First-principles data

BaICl [Pnma] by HSE06 => calculated band gap 4.65 eV
BiInO4 [Cmmm] by r2SCAN => calculated band gap 0.00 eV
Hf3WAl2C2 [P3m1], with the lattice vectors of Ti3WAl2C2 by PBEsol => calculated band gap 0.00 eV
B2 ScRu [Pm-3m], (001)-plane biaxial strain: -0.5% by LDA => calculated band gap 0.00 eV